First-principles data

| crystal | theory | remark | result |
|---|---|---|---|
| interface of CdMgS (Cd fraction 0.75) with SiGe (Ge fraction 0.9375), pseudomorphic on MgS0.9375Te0.0625(110) | HSE06+SOC | this method failed a lab check: barrier for electrons | conduction band offset Ec(Si0.0625Ge0.9375) − Ec(Cd0.75Mg0.25S) 0.074 eV |
| interface of InAsP (P fraction 0.4375) with In0.5625Al0.4375As0.125P0.875, pseudomorphic on InP(110) | HSE06+SOC | - | conduction band offset Ec(In0.5625Al0.4375As0.125P0.875) − Ec(InAs0.5625P0.4375) 0.535 eV; valence band offset Ev(InAs0.5625P0.4375) − Ev(In0.5625Al0.4375As0.125P0.875) 0.417 eV; calculated energy gap of InAs0.5625P0.4375 0.791 eV; calculated energy gap of In0.5625Al0.4375As0.125P0.875 1.74 eV |
| La0.5Bi0.5ScO3/SrZr0.25Sn0.75O3 on BaSnO3(001) | a dielectric-dependent hybrid+SOC | this method failed a lab check: barrier for electrons | conduction band offset Ec(SrZr0.25Sn0.75O3) − Ec(La0.5Bi0.5ScO3) 0.071 eV |
| interface of K0.5Ag0.5SbO3 with potassium tantalate, pseudomorphic on K0.5Ag0.5SbO3(001) | a dielectric-dependent hybrid+SOC | this method failed a lab check: barrier for electrons | conduction band offset Ec(KTaO3) − Ec(K0.5Ag0.5SbO3) 2.06 eV |
| β-In0.25Ga1.75O3/β-Al0.25In0.5Ga1.25O3 on β-In0.25Ga1.75O3(−201) | a dielectric-dependent hybrid+SOC | - | conduction band offset Ec(β-Al0.25In0.5Ga1.25O3) − Ec(β-In0.25Ga1.75O3) 0.087 eV; calculated energy gap of β-In0.25Ga1.75O3 4.757 eV; calculated energy gap of β-Al0.25In0.5Ga1.25O3 4.630 eV |
| interface of Al0.5Ga0.5As0.25Sb0.75 with AlAsSb (Sb fraction 0.9375), pseudomorphic on GaSb(001) | HSE06+SOC | - | conduction band offset Ec(AlAs0.0625Sb0.9375) − Ec(Al0.5Ga0.5As0.25Sb0.75) 0.229 eV; valence band offset Ev(Al0.5Ga0.5As0.25Sb0.75) − Ev(AlAs0.0625Sb0.9375) 0.196 eV; calculated energy gap of Al0.5Ga0.5As0.25Sb0.75 1.08 eV; calculated energy gap of AlAs0.0625Sb0.9375 1.50 eV |
| interface of In0.1875Al0.5Ga0.3125Sb with In0.0625Al0.75Ga0.1875Sb, pseudomorphic on GaSb(001) | HSE06+SOC | - | conduction band offset Ec(In0.0625Al0.75Ga0.1875Sb) − Ec(In0.1875Al0.5Ga0.3125Sb) 0.048 eV; valence band offset Ev(In0.1875Al0.5Ga0.3125Sb) − Ev(In0.0625Al0.75Ga0.1875Sb) 0.144 eV; calculated energy gap of In0.1875Al0.5Ga0.3125Sb 1.125 eV; calculated energy gap of In0.0625Al0.75Ga0.1875Sb 1.317 eV |
| interface of SiGe (Ge fraction 0.5625) with germanium, pseudomorphic on Ge(001) | HSE06+SOC | - | conduction band offset Ec(Ge) − Ec(Si0.4375Ge0.5625) 0.274 eV; valence band offset Ev(Si0.4375Ge0.5625) − Ev(Ge) -0.258 eV; calculated energy gap of Si0.4375Ge0.5625 0.699 eV; calculated energy gap of Ge 0.716 eV |
| In0.0625Al0.9375As/GaAs0.75Sb0.25 on In0.0625Al0.9375As(110) | HSE06+SOC | - | conduction band offset Ec(GaAs0.75Sb0.25) − Ec(In0.0625Al0.9375As) -0.134 eV; valence band offset Ev(In0.0625Al0.9375As) − Ev(GaAs0.75Sb0.25) -0.902 eV; calculated energy gap of In0.0625Al0.9375As 1.975 eV; calculated energy gap of GaAs0.75Sb0.25 0.939 eV |
| Hg0.625Cd0.375Se0.3125Te0.6875/Cd0.125Mg0.875Te on CdTe(001) | HSE06+SOC | - | conduction band offset Ec(Cd0.125Mg0.875Te) − Ec(Hg0.625Cd0.375Se0.3125Te0.6875) 1.813 eV; valence band offset Ev(Hg0.625Cd0.375Se0.3125Te0.6875) − Ev(Cd0.125Mg0.875Te) 0.758 eV; calculated energy gap of Hg0.625Cd0.375Se0.3125Te0.6875 0.069 eV; calculated energy gap of Cd0.125Mg0.875Te 2.640 eV |
| interface of indium arsenide with In0.625Al0.1875Ga0.1875As0.5Sb0.5, pseudomorphic on InAs(001) | HSE06+SOC | - | conduction band offset Ec(In0.625Al0.1875Ga0.1875As0.5Sb0.5) − Ec(InAs) 0.567 eV; valence band offset Ev(InAs) − Ev(In0.625Al0.1875Ga0.1875As0.5Sb0.5) -0.315 eV; calculated energy gap of InAs 0.300 eV; calculated energy gap of In0.625Al0.1875Ga0.1875As0.5Sb0.5 0.552 eV |
| InSb/In0.5Ga0.5Sb on InSb(001) | HSE06+SOC | a layer has next to no gap | conduction band offset Ec(In0.5Ga0.5Sb) − Ec(InSb) -0.0913 eV; valence band offset Ev(InSb) − Ev(In0.5Ga0.5Sb) -0.141 eV; calculated energy gap of InSb 0.0771 eV; calculated energy gap of In0.5Ga0.5Sb -0.155 eV |
| In0.4375Ga0.5625As0.4375Sb0.5625/Al0.6875Ga0.3125Sb on InAs(001) | HSE06+SOC | - | conduction band offset Ec(Al0.6875Ga0.3125Sb) − Ec(In0.4375Ga0.5625As0.4375Sb0.5625) 0.911 eV; valence band offset Ev(In0.4375Ga0.5625As0.4375Sb0.5625) − Ev(Al0.6875Ga0.3125Sb) 0.0804 eV; calculated energy gap of In0.4375Ga0.5625As0.4375Sb0.5625 0.307 eV; calculated energy gap of Al0.6875Ga0.3125Sb 1.30 eV |
| interface of InGaP (In fraction 0.75) with InAlAs (In fraction 0.375), pseudomorphic on InP(110) | HSE06+SOC | - | conduction band offset Ec(In0.375Al0.625As) − Ec(In0.75Ga0.25P) 0.397 eV; valence band offset Ev(In0.75Ga0.25P) − Ev(In0.375Al0.625As) -0.100 eV; calculated energy gap of In0.75Ga0.25P 1.262 eV; calculated energy gap of In0.375Al0.625As 1.559 eV |
| interface of yttrium scandate with La0.5Y0.5ScO3, pseudomorphic on YScO3(001) | a dielectric-dependent hybrid+SOC | this method failed a lab check: barrier for electrons | conduction band offset Ec(La0.5Y0.5ScO3) − Ec(YScO3) -0.322 eV |
| interface of zinc oxide with MgZnO (Mg fraction 0.3125), pseudomorphic on ZnO(0001) | HSE06+SOC | - | conduction band offset Ec(Mg0.3125Zn0.6875O) − Ec(ZnO) 0.395 eV; calculated energy gap of ZnO 2.472 eV; calculated energy gap of Mg0.3125Zn0.6875O 3.149 eV |